La8As2Sb2SeS3 (C2/m, monoclinic)
functional: PET-OMat-S (machine-learned potential)
bulk elastic modulus: 65 GPa